formula & symmetry & system & functional & remark & result \\
\hline
orthorhombic perovskite praseodymium indate & - & In$_{\mathrm{i}}$ center & DD-RSH-CAM & 4f levels left out & transition level above valence band (+3/+1) 3.50 eV; transition level below conduction band (+3/+1) 1.75 eV \\
cesium cobalt titanium sulfide (Cs$_{2}$CoTiS$_{4}$) & Fddd, No. 70 & - & r²SCAN+rVV10 & - & electrons per atom (filled shells, Cs 5p) 6.0; band centre from the valence band top (filled shells, Cs 5p) -7.66 eV; electrons per atom (filled shells, Co 3d) 7.4; band centre from the valence band top (filled shells, Co 3d) -2.42 eV; electrons per atom (filled shells, Ti 3d) 2.8; electrons per atom (filled shells, S 3p) 4.9 \\
SrAu$_{2}$In$_{5}$ intermetallic & Immm, No. 71 & - & r²SCAN & - & bulk modulus 59 GPa \\
CsK2Sb2Br9 & P-3m1 & - & r²SCAN+rVV10 & - & energy above hull 32 meV/atom; cohesive energy 2.80 eV/atom; density 3.91 g/cm³; formation energy with spin-orbit coupling -1.254 eV/atom \\
potassium tin fluoride (KSnF$_{5}$) & C2/c, No. 15 & - & HSE & - & computed band gap 7.21 eV \\
DyPd2Sn & Fm-3m & (111) surface, ending in half a plane of Dy over Pd & r²SCAN & - & work function 2.73 eV \\
potassium strontium manganese oxide (KSrMnO$_{4}$) & P2$_{1}$2$_{1}$2$_{1}$, No. 19 & - & r²SCAN+U & - & magnetisation 0.22 T \\
calcium platinum phosphide (CaPt$_{3}$P) & P4/nmm, No. 129 & - & r²SCAN & - & width of hyperbolic range 0.00 eV; mean interband ε2 from 800 to 2500 nm 27 \\
Pd$_{6}$AuBi$_{2}$ intermetallic & C2/m, No. 12 & - & r²SCAN & - & plasma frequency 4.46 eV; rms Fermi velocity 6.03 ×10⁵ m/s; resistivity times mean free path 15.8 ×10⁻¹⁶ Ω m²; lowest plasma frequency 3.71 eV; highest plasma frequency 5.20 eV; resistivity times mean free path along best axis 12.2 ×10⁻¹⁶ Ω m² \\
CuCo$_{2}$(PO$_{4}$)$_{2}$ & P-1, No. 2 & - & r²SCAN+U & - & bulk modulus 96 GPa \\
NiAs-type titanium monoantimonide & - & - & r²SCAN & - & plasma frequency 2.10 eV; rms Fermi velocity 2.13 ×10⁵ m/s; resistivity times mean free path 26.1 ×10⁻¹⁶ Ω m²; lowest plasma frequency 1.65 eV; highest plasma frequency 2.78 eV; resistivity times mean free path along best axis 16.1 ×10⁻¹⁶ Ω m² \\
magnesite (magnesium carbonate) & - & -4.5% strain along [1-100], no Poisson relaxation & GLLB-SC & - & computed band gap 8.42 eV \\